Simulation summary

According to r2SCAN+rVV10, Li2Ba2AgAsTe2 (No. 186) has a cell volume V (Z = 2) of 467.7 Å³ and a volume per atom of 29.23 Å³.

According to PBEsol, Co2NiAl (No. 119) has a cell volume V of 87.36 Å³, a number of atoms in the cell of 8 and a volume per atom of 10.92 Å³.

According to PBEsol, Cu3AgO2 (No. 166) has a cell volume V (hexagonal axes, 18 atoms) of 248.0 Å³.

At the SevenNet-0 (machine-learned potential) level, TiTaVC3 (No. 107) shows a cell volume V (12 atoms) of 122.3 Å³ and a volume per atom of 10.19 Å³.

According to r2SCAN0, SrMg3SiN4 (No. 88) has a cell volume V (Z = 16) of 1770 Å³.

At the PBEsol level, LaScCu2 (No. 225) shows a cell volume V of 321.3 Å³, a number of atoms in the cell of 16 and a volume per atom of 20.08 Å³.

According to SevenNet-0+D3(BJ) (machine-learned potential), CsNa2SbO4 (No. 121) has a cell volume V (16 atoms) of 292.8 Å³.

According to r2SCAN, Ni9Si4B2 (I-42m) has a cell volume V of 303.6 Å³ and a number of formula units Z of 2.